Computed values

Formula  Symmetry  Method  avg. distance from Ta to its 15 NNs [Å]
TaW3Ni2  Fmm2  DFT (r2SCAN)  2.908